First-principles data

MnFe₄SiB₂ (I4/mcm, tetragonal)
functional: r2SCAN meta-GGA
isochoric heat capacity (50 K): 14.4 J/(mol K)
isochoric heat capacity (100 K): 62.4 J/(mol K)
isochoric heat capacity (200 K): 129.6 J/(mol K)
isochoric heat capacity (298 K): 160.8 J/(mol K)
isochoric heat capacity (600 K): 188.0 J/(mol K)
isochoric heat capacity (1000 K): 195.2 J/(mol K)